(NO$_{2}$)$_{8}$Mo(AsF$_{6}$)$_{7}$F$_{6}$ (P$\bar{1}$)
functional: r2SCAN+rVV10
ρ: 3.26 g/cc
ΔE vs. competing phases: 10 meV per atom
cohesive energy: 3.64 eV per atom

LaIrZn11 (C2/m)
functional: r²SCAN
(ρλ)_max (worst transport axis): 26.1 ×10⁻¹⁶ Ω m²

YTiTaO$_{6}$ (P$\bar{3}$)
functional: r2SCANh
net magnetization: 0.0 μ_B/atom

LiTl$_{2}$PaTe$_{4}$ (P2/m)
functional: r2SCAN+rVV10 shifted to the HSE06 gap
refractive index in the long-wavelength limit: 3.12
optical dielectric constant: 9.73
refractive index at 589 nm: 3.87
double refraction at long wavelengths: 0.385
589 nm birefringence: 0.542
threshold energy for direct absorption of 1 per micrometer: 1.60 eV

Y$_{2}$Fe$_{3}$Sn$_{5}$ (C2/m)
functional: r²SCAN
⟨V$_{Bader}$⟩(Y): 17.2 Å^3
⟨V$_{Bader}$⟩(Fe): 16.0 Å^3
⟨V$_{Bader}$⟩(Sn): 25.8 Å^3

W$_{2}$RhIr$_{9}$ (P4/mmm)
functional: r²SCAN
(ρλ)_max (worst transport axis): 17.7 ×10⁻¹⁶ Ω m²

Au$_{8}$InSb$_{2}$ (P$\bar{1}$)
functional: r²SCAN
EFG V$_{zz}$ (In): -14.8 ×10²¹ V/m²
EFG asymmetry parameter η at the In site: 0.92
magnitude of the In quadrupole coupling constant: 276 MHz
highest-frequency In NQR line: 42.6 MHz
EFG V$_{zz}$ (Sb): -7.22 ×10²¹ V/m²
EFG asymmetry parameter η at the Sb site: 0.30

YGaO3 (Pm-3m)
functional: LDA (VWN)
theoretical bandgap energy: 2.7 eV

MgSc$_{2}$SnO$_{6}$ (R3)
functional: r²SCAN
highest electromechanical coupling k² in the thickness-shear mode: 0.3 %
maximum e$_{31}$,f: 0.35 C m⁻²
highest figure of merit for piezoelectric energy harvesting: 0.97 GPa

Sr$_{2}$MgAu$_{4}$Ge$_{3}$ (P$\bar{4}$m2)
functional: r²SCAN
remark: metallic, and in good metals electrons carry most of the heat
B/G ratio: 2.62
longitudinal wave velocity: 3.51 km/s
S-wave velocity V$_{S}$: 1.77 km/s
average speed of sound: 1.98 km/s
θ$_{D}$: 212 K
minimum lattice thermal conductivity: 0.50 W/m-K

PbHg$_{2}$Se$_{2}$Te (P3m1)
functional: DFT-LDA
mean atomic volume: 25 Å³ per atom

La$_{5}$IrAu$_{2}$ (Pbam)
functional: r²SCAN
La 5d orbital occupancy per atom: 2.2
centroid of the occupied La 5d PDOS (E$_{F}$ = 0): -1.86 eV
La 4f orbital occupancy per atom: 0.2
centroid of the occupied La 4f PDOS (E$_{F}$ = 0): -1.97 eV
Ir 5d orbital occupancy per atom: 7.9
centroid of the occupied Ir 5d PDOS (E$_{F}$ = 0): -3.13 eV